* SrN6 (P21/m), +1% uniaxial strain along [100]: HSE06+BSE binding energy E_bind of the lowest momentum-direct exciton 2.512 eV, R at 589 nm 8.436 %, refractive index at 589 nm 1.819
* CaGeSe2O8 (R-3m): HSE06+BSE binding energy E_bind of the lowest momentum-direct exciton 0.893 eV, lowest dipole-allowed exciton energy 3.505 eV, 589 nm refractive index with excitonic contributions included 2.096
* MgV2O6 (C2/m): HSE06+BSE binding energy E_bind of the lowest momentum-direct exciton 1.743 eV, lowest dipole-allowed exciton energy 2.555 eV
* GeTiO4 (Cmmm), on the lattice of GeSiO4: HSE06+BSE binding energy E_bind of the lowest momentum-direct exciton 0.361 eV, 589 nm refractive index with excitonic contributions included 2.264
* VMgO3 (Cmcm): HSE06+BSE binding energy E_bind of the lowest momentum-direct exciton 3.324 eV, lowest dipole-allowed exciton energy 2.856 eV
* SnCa2F8 (C2/m), +1.5% shear strain between [010] and [001]: HSE06+BSE binding energy E_bind of the lowest momentum-direct exciton 1.656 eV, lowest dipole-allowed exciton energy 5.562 eV, 589 nm refractive index with excitonic contributions included 1.533
* WCa2SeO8 (I-4): HSE06+BSE binding energy E_bind of the lowest momentum-direct exciton 1.613 eV, lowest dipole-allowed exciton energy 4.446 eV, 589 nm refractive index with excitonic contributions included 1.960
* MnTcF6 (Fm-3m), spins ferromagnetic: HSE06+BSE binding energy E_bind of the lowest momentum-direct exciton 2.116 eV
* Li2HOCl (P4mm): G0W0+BSE binding energy E_bind of the lowest momentum-direct exciton 0.987 eV, lowest dipole-allowed exciton energy 8.082 eV, 589 nm refractive index with excitonic contributions included 1.679
* α-cristobalite silica (P41212): HSE06+BSE binding energy E_bind of the lowest momentum-direct exciton 1.383 eV, 589 nm refractive index with excitonic contributions included 1.524; vs experiment: refractive index 1.49 (cristobalite, at 589 nm, mean index); SiO2 (α-quartz, P3121): exciton binding energy 0.6 eV (single crystal, approximate, absorption edge minus first exciton peak)
* SnGe2SiO8 (P-4): HSE06+BSE binding energy E_bind of the lowest momentum-direct exciton 1.649 eV, lowest dipole-allowed exciton energy 3.607 eV, 589 nm refractive index with excitonic contributions included 1.686
* BaB2O3F2 (P31m): HSE06+BSE binding energy E_bind of the lowest momentum-direct exciton 1.131 eV, 589 nm refractive index with excitonic contributions included 1.742
* Ca2LaTaO6 (R-3): HSE06+BSE (remark: doubtful) binding energy E_bind of the lowest momentum-direct exciton 0.905 eV, lowest dipole-allowed exciton energy 4.968 eV, 589 nm refractive index with excitonic contributions included 2.120
* SrH2CdO2Cl2 (P3m1): G0W0+BSE binding energy E_bind of the lowest momentum-direct exciton 0.970 eV, lowest dipole-allowed exciton energy 4.941 eV, 589 nm refractive index with excitonic contributions included 1.768
* NaKO (P4/nmm): HSE06+BSE binding energy E_bind of the lowest momentum-direct exciton 0.738 eV, lowest dipole-allowed exciton energy 3.206 eV, 589 nm refractive index with excitonic contributions included 1.930
* tellurium dioxide (TeO2) (Fdd2), +3% biaxial strain in the (001) plane: HSE06+BSE binding energy E_bind of the lowest momentum-direct exciton 0.466 eV, lowest dipole-allowed exciton energy 4.334 eV, 589 nm refractive index with excitonic contributions included 2.362; vs experiment: unstrained TeO2 (phase not stated): refractive index 2.26 (at 633 nm, circularly polarised light)
* C8H14O4 (P1), -0.5% biaxial strain in the (010) plane: HSE06+BSE binding energy E_bind of the lowest momentum-direct exciton 4.062 eV, lowest dipole-allowed exciton energy 5.935 eV, 589 nm refractive index with excitonic contributions included 1.651
* SrMgZnF6 (P312), +1% biaxial strain in the (0001) plane: HSE06+BSE binding energy E_bind of the lowest momentum-direct exciton 2.153 eV, lowest dipole-allowed exciton energy 6.485 eV, 589 nm refractive index with excitonic contributions included 1.483
* face-centered cubic argon, at 4 GPa: HSE06+BSE binding energy E_bind of the lowest momentum-direct exciton 1.541 eV, lowest dipole-allowed exciton energy 9.331 eV, 589 nm refractive index with excitonic contributions included 1.557; vs experiment: Ar (solid, Fm-3m) at ambient pressure: exciton binding energy 2.1 eV (single crystal, n=1 Frenkel exciton), refractive index 1.29 (20 K)
* lithium niobate-type magnesium titanate, +2% biaxial strain in the (0001) plane, other dimensions held: HSE06+BSE binding energy E_bind of the lowest momentum-direct exciton 0.916 eV, lowest dipole-allowed exciton energy 4.439 eV, 589 nm refractive index with excitonic contributions included 2.268; vs experiment: unstrained MgTiO3 (geikielite (hexagonal), R-3): refractive index 2.19 (mean index)
* InRbCs2F6 (R-3): HSE06+BSE binding energy E_bind of the lowest momentum-direct exciton 2.359 eV, lowest dipole-allowed exciton energy 5.816 eV, 589 nm refractive index with excitonic contributions included 1.540
* zinc metavanadate (ZnV2O6) (Amm2), -1% biaxial strain in the (001) plane: HSE06+BSE binding energy E_bind of the lowest momentum-direct exciton 1.282 eV, lowest dipole-allowed exciton energy 2.224 eV
* rock-salt sodium chloride: G0W0+BSE binding energy E_bind of the lowest momentum-direct exciton 0.851 eV, lowest dipole-allowed exciton energy 7.247 eV, 589 nm refractive index with excitonic contributions included 1.667; vs experiment: exciton binding energy 0.9 eV, refractive index 1.54 (rock salt, at 2000 nm)
* TiGeSi2O8 (Immm), +0.8% biaxial strain in the (001) plane: HSE06+BSE binding energy E_bind of the lowest momentum-direct exciton 0.622 eV, 589 nm refractive index with excitonic contributions included 2.100
* Ca3Ga3Si2NbO14 (P321): HSE06+BSE binding energy E_bind of the lowest momentum-direct exciton 1.304 eV, lowest dipole-allowed exciton energy 4.104 eV, 589 nm refractive index with excitonic contributions included 1.932
* magnesium orthosilicate (Mg2SiO4) (P-3m1), -1.5% uniaxial strain along [1-100]: HSE06+BSE binding energy E_bind of the lowest momentum-direct exciton 0.770 eV, R at 589 nm 7.150 %, refractive index at 589 nm 1.730; vs experiment: unstrained Mg2SiO4 (forsterite, Pnma): refractive index 1.66 (at 589 nm)
* ordered Ba0.5Sr0.5MoO4 (Pm): HSE06+BSE binding energy E_bind of the lowest momentum-direct exciton 2.349 eV, lowest dipole-allowed exciton energy 4.434 eV, 589 nm refractive index with excitonic contributions included 1.927
* MgSrO4 (C2): HSE06+BSE binding energy E_bind of the lowest momentum-direct exciton 2.303 eV, lowest dipole-allowed exciton energy 4.736 eV, absorption edge at α = 10 μm⁻¹ 4.624 eV, R at 589 nm 9.057 %, refractive index at 589 nm 1.861
* Cs2ZrCl6 (P-3m1): HSE06+BSE binding energy E_bind of the lowest momentum-direct exciton 2.016 eV, lowest dipole-allowed exciton energy 3.588 eV, 589 nm refractive index with excitonic contributions included 1.887
* magnesium iodide (MgI2) (R-3m): HSE06+BSE binding energy E_bind of the lowest momentum-direct exciton 0.400 eV, 589 nm refractive index with excitonic contributions included 2.317
* LiH3O2 (C2/m): HSE06+BSE binding energy E_bind of the lowest momentum-direct exciton 1.304 eV, lowest dipole-allowed exciton energy 5.760 eV, 589 nm refractive index with excitonic contributions included 1.578; vs experiment: refractive index 1.46 (monoclinic, at 589 nm, least principal value, 298 K)
* LuOH (F-43m): HSE06+BSE (remark: doubtful) binding energy E_bind of the lowest momentum-direct exciton 0.423 eV, lowest dipole-allowed exciton energy 5.149 eV, 589 nm refractive index with excitonic contributions included 2.329